Calculated properties

Q: What does r2SCAN meta-GGA give for Ba2GaGeP (P21/m)?
A: The bulk modulus is 31 GPa.

Task: estimate the r²SCAN+rVV10 result for As2OS2 (P-1, no. 2).
Answer: bulk modulus 20 GPa